Task: estimate the r2SCAN result for tetragonal La-Cu-Au-Al compound La<sub>2</sub>CuAuAl<sub>6</sub> (P4mm).
Answer: DOS(E<sub>F</sub>) 0.25 per eV per atom

Task: estimate the r²SCAN+rVV10 result for CaInBi (Pnma).
Answer: DOS(E<sub>F</sub>) 0.24 per eV per atom

Q: What does r2SCAN give for orthorhombic Ti-Ga compound Ti<sub>2</sub>Ga<sub>3</sub> (Fdd2)?
A: The DOS(E<sub>F</sub>) is 0.49 per eV per atom.

Task: estimate the r2SCAN result for orthorhombic Zr-Mo-Al compound ZrMoAl (Imma).
Answer: DOS(E<sub>F</sub>) 0.83 per eV per atom

Q: What does r2SCAN give for tetragonal La-Sc-Ag compound LaSc<sub>5</sub>Ag<sub>4</sub> (P4/mmm)?
A: The DOS(E<sub>F</sub>) is 0.86 per eV per atom.

Task: estimate the r2SCAN result for tetragonal Sr-Mg-Zn compound Sr<sub>3</sub>Mg<sub>2</sub>Zn (P4/mmm).
Answer: DOS(E<sub>F</sub>) 0.79 per eV per atom

Q: What does r2SCAN give for monoclinic Zr-Co-Zn compound Zr<sub>4</sub>Co<sub>2</sub>Zn<sub>5</sub> (P2/m)?
A: The DOS(E<sub>F</sub>) is 0.62 per eV per atom.

Q: What does r2SCAN give for orthorhombic magnesium scandium zirconium sulfide (MgScZrS<sub>4</sub>) (Imma)?
A: The DOS(E<sub>F</sub>) is 0.37 per eV per atom.